Calculated properties

trigonal KZnPuCl<sub>6</sub> in P-31c, no. 163
functional: r2SCAN+rVV10
magnetic moment: 0.6 μB per atom